compound & space group & case & method & result \\
\hline
InSb3 & P4/nmm & - & r²SCAN+rVV10 & energy above the ground-state hull 71 meV atom⁻¹; cohesive energy per atom 2.79 eV atom⁻¹; density of states at the Fermi level 0.24 per eV per atom; γ_band 2.24 mJ/(mol K²); calculated density 6.79 g/cm3; spin-orbit-corrected formation energy per atom -0.029 eV atom⁻¹ \\
C3HfTaV & I4mm & (110) facet, 4.4 Å thick & PBEsol+DMFT & γ 7.818 mJ/(mol K²) \\